Computed values

crystal	space group	method	result
orthorhombic Na₂BeZnP₂	Ibam	vdW-DF3-opt2	unit cell volume 408.0 Å³; number of formula units Z 4
tetragonal Ni₄ZnAl₃	P4/mmm	SevenNet-0 (machine-learned potential)	unit cell volume 96.80 Å³; number of formula units Z 1
Sr2Ir	Fm-3m	PET-OMAD-S (machine-learned potential)	unit cell volume (Z = 4) 361.4 Å³
K2BiBr6	P21/c	r²SCAN+rVV10	unit cell volume (Z = 2) 599.4 Å³
orthorhombic Ca₂YAsSe₂	Immm	r²SCAN+rVV10	unit cell volume (12 atoms) 305.2 Å³; volume per atom 25.43 Å³
tetragonal RaIr₂Ge₂	I4/mmm	r²SCAN+rVV10	unit cell volume (Z = 2) 220.6 Å³
orthorhombic Sn₃SSe₂	Immm	DFT (PBE)	unit cell volume 322.2 Å³; number of formula units Z 2
cubic ordered Cd₀.₂₅Hg₀.₇₅Te	P4̄3m	PBE+D3	unit cell volume (8 atoms) 279.1 Å³; volume per atom 34.88 Å³
Mg3LaZr2	P4/mmm	SevenNet-l3i5 (machine-learned potential)	unit cell volume (6 atoms) 148.0 Å³
trigonal HgBi₂	P3̄m1	AM05	unit cell volume 91.84 Å³; number of formula units Z 1; volume per atom 30.61 Å³
cubic Sr₃SbBr₃	Pm3̄m	DFT (PBEsol)	unit cell volume 256.5 Å³; number of atoms in the cell 7
Cu4Zn2AlGa3	Pmm2	DFT (PBEsol)	unit cell volume 143.2 Å³; number of formula units Z 1; volume per atom 14.32 Å³